Mg2Mn2Ta2O9 (P-3c1), at 600 K | r2SCAN+U | frequency below which phonons contribute 50% of κ_L: 61 cm-1 | frequency below which phonons contribute 90% of κ_L: 130 cm-1
Sr6Co5O15 (C2), at 600 K | r2SCAN+U | frequency below which phonons contribute 50% of κ_L: 78 cm-1 | frequency below which phonons contribute 90% of κ_L: 357 cm-1
gamma-manganese oxyhydroxide (P2_1/c, no. 14), T/K = 300 | r2SCAN+U | frequency below which phonons contribute 50% of κ_L: 101 cm-1 | frequency below which phonons contribute 90% of κ_L: 229 cm-1
aluminum arsenite (R-3, no. 148), T/K = 600 | r2SCAN+rVV10 | frequency below which phonons contribute 50% of κ_L: 70 cm-1 | frequency below which phonons contribute 90% of κ_L: 251 cm-1
SrCaLaSbO6 (Pc, no. 7), T/K = 300 | r2SCAN | frequency below which phonons contribute 50% of κ_L: 49 cm-1 | frequency below which phonons contribute 90% of κ_L: 120 cm-1
cubic gallium phosphide, T/K = 600 | r2SCAN | frequency below which phonons contribute 50% of κ_L: 71 cm-1 | frequency below which phonons contribute 90% of κ_L: 121 cm-1
CoCr(BO3)2 (R-3, no. 148), T/K = 600 | r2SCAN+U | frequency below which phonons contribute 50% of κ_L: 147 cm-1 | frequency below which phonons contribute 90% of κ_L: 314 cm-1
BaLa2ZnS5 (I4/mcm), at 300 K | r2SCAN | frequency below which phonons contribute 50% of κ_L: 40 cm-1 | frequency below which phonons contribute 90% of κ_L: 134 cm-1
FeP3O11 (C2/c, no. 15), T/K = 300 | r2SCAN+U | frequency below which phonons contribute 50% of κ_L: 47 cm-1 | frequency below which phonons contribute 90% of κ_L: 169 cm-1
ordered MoSe0.5S1.5 (P-6m2, no. 187), T/K = 300 | r2SCAN+rVV10 | frequency below which phonons contribute 50% of κ_L: 104 cm-1 | frequency below which phonons contribute 90% of κ_L: 161 cm-1
NaLuP2S6 (P-1, no. 2), T/K = 300 | r2SCAN | frequency below which phonons contribute 50% of κ_L: 29 cm-1 | frequency below which phonons contribute 90% of κ_L: 121 cm-1
Zn2PtO4 (Imma, no. 74), T/K = 300 | r2SCAN | frequency below which phonons contribute 50% of κ_L: 53 cm-1 | frequency below which phonons contribute 90% of κ_L: 134 cm-1
shimazakiite-4O (calcium pyroborate), T/K = 600 | r2SCAN | frequency below which phonons contribute 50% of κ_L: 73 cm-1 | frequency below which phonons contribute 90% of κ_L: 206 cm-1
marcasite-type RuAs2 (Pnnm), at 300 K | r2SCAN | frequency below which phonons contribute 50% of κ_L: 117 cm-1 | frequency below which phonons contribute 90% of κ_L: 210 cm-1
cubic potassium zinc fluoride, T/K = 300 | r2SCAN | frequency below which phonons contribute 50% of κ_L: 95 cm-1 | frequency below which phonons contribute 90% of κ_L: 244 cm-1
BaCuF5 (Immm, no. 71), T/K = 300 | r2SCAN | frequency below which phonons contribute 50% of κ_L: 63 cm-1 | frequency below which phonons contribute 90% of κ_L: 252 cm-1
CsRbAuSb (P2_1/m, no. 11), T/K = 300 | r2SCAN+rVV10 | frequency below which phonons contribute 50% of κ_L: 19 cm-1 | frequency below which phonons contribute 90% of κ_L: 60 cm-1
orthorhombic germanium monosulfide (Pnma, no. 62), T/K = 600 | r2SCAN+rVV10 | frequency below which phonons contribute 50% of κ_L: 60 cm-1 | frequency below which phonons contribute 90% of κ_L: 126 cm-1
SrLaAl3O7 (Cmm2, no. 35), T/K = 600 | r2SCAN | frequency below which phonons contribute 50% of κ_L: 62 cm-1 | frequency below which phonons contribute 90% of κ_L: 413 cm-1
AlCrS3 (Cmc2_1, no. 36), T/K = 300 | r2SCAN+rVV10 | frequency below which phonons contribute 50% of κ_L: 70 cm-1 | frequency below which phonons contribute 90% of κ_L: 164 cm-1
AuSbO3 (C2/m, no. 12), T/K = 300 | r2SCAN | frequency below which phonons contribute 50% of κ_L: 53 cm-1 | frequency below which phonons contribute 90% of κ_L: 173 cm-1
TlRe3Se4Cl2 (P-1, no. 2), T/K = 600 | r2SCAN+rVV10 | frequency below which phonons contribute 50% of κ_L: 21 cm-1 | frequency below which phonons contribute 90% of κ_L: 167 cm-1
Ba2Cu2HfS5 (C2/m, no. 12), T/K = 300 | r2SCAN | frequency below which phonons contribute 50% of κ_L: 46 cm-1 | frequency below which phonons contribute 90% of κ_L: 99 cm-1
MgMnInO4 (P4_122, no. 91), T/K = 600 | r2SCAN+U | frequency below which phonons contribute 50% of κ_L: 55 cm-1 | frequency below which phonons contribute 90% of κ_L: 121 cm-1